First-principles data

* Au2PbSnO4 in P-3m1, #164: WC conventional cell volume 136.6 Å³, number of formula units Z 1, volume per atom 17.08 Å³
* Zn4STe3 in I-42m, #121: PET-MAD-S 1.6 (machine-learned potential) conventional cell volume 416.5 Å³, number of formula units Z 2